Calculated properties

[MACE-MPA-0 (machine-learned potential)] Pb8C6SnGe (F-43m, No. 216): cell volume = 1466 Å³, number of formula units Z = 4
[optB88-vdW] CsCl-type AuTm (Pm-3m, No. 221): cell volume = 44.28 Å³, number of formula units Z = 1, volume per atom = 22.14 Å³
[r2SCAN] niobium nickel boride NbNiB3 (Cmcm, No. 63): cell volume = 176.4 Å³, number of atoms in the cell = 20, volume per atom = 8.820 Å³
[r2SCAN] barium osmium carbide Ba3Os2C4 (Cmmm, No. 65): cell volume (18 atoms) = 430.2 Å³
[PET-OMAD-S (machine-learned potential)] B1 rubidium hydride: cell volume = 208.9 Å³, number of atoms in the cell = 8
[r2SCAN] In4GaAs3Sb2 (R3m, No. 160): cell volume (hexagonal axes) = 897.0 Å³, number of formula units Z = 3
[r2SCAN-L] MgScCu2 intermetallic (Fm-3m, No. 225): cell volume = 256.1 Å³, number of atoms in the cell = 16
[r2SCAN+U] copper zinc vanadium oxide CuZnV2O6 (P-1, No. 2): cell volume (Z = 4) = 486.0 Å³